First-principles data

compound	symmetry	case	theory	result
barium metatantalate	P-31m, trigonal	+3% (11-20) biaxial strain	r²SCAN	min. optical phonon freq. at Γ (imag. as negative) 15.48 cm⁻¹; ⟨ε∞⟩ 3.636; long-wavelength index of refraction (isotropic average) 1.907
Zn2Ni3O8	C2/m, monoclinic	-	r2SCAN+U	heat of formation -1.0 eV/atom
pyrite-type ruthenium disulphide	-	holes	HSE06 + SOC	peak thermoelectric power factor per relaxation time at 300 K 57 ×10¹⁰ W/(m K² s); peak thermoelectric power factor per relaxation time at 600 K 77 ×10¹⁰ W/(m K² s); peak thermoelectric power factor per relaxation time at 900 K 81 ×10¹⁰ W/(m K² s)
La3YSc2Se3S3	Cm, monoclinic	-	r2SCAN+SOC	heat of formation -2.2 eV/atom